Calculated properties

orthorhombic CrGaSe₃ (Cmc2₁, No. 36) was studied in r2SCAN+rVV10 (remark: other calculations of this phase find no net moment), where its total spin moment equals 3.0 μB per formula unit.

Within DFT (PBEsol), tetragonal Ni₂Co₃Al₃ (P4mm, No. 99) (remark: another spin order may be lower) is found to have a magnetic moment of 3.37 μB per formula unit.

Within DFT (r2SCAN), cubic Nb₁₅MnC₁₆ (Im3̄m, No. 229) (remark: the magnetic order is undecided) is found to have a magnetic moment of 0.00 μB/formula unit.

Within DFT (r2SCAN), LiLaF4 (I41/a) is found to have a total spin moment of 0.00 μB/formula unit.

tetragonal BaZnAsF (P4/nmm, No. 129) was studied in hybrid DFT (HSE06), where its total magnetic moment per formula unit equals 0.00 μB.

Within r2SCAN+U, monoclinic CrF₂ (C2/m, No. 12) is found to have a total spin moment per formula unit of 0.00 μB.

AlGeS3 (R-3) was studied in r2SCAN+D4, where its total spin moment equals 0.00 μB per formula unit.

Within DFT (r2SCAN), elpasolite Rb₂NaFeF₆ is found to have a net magnetic moment of 0.00 μB/formula unit.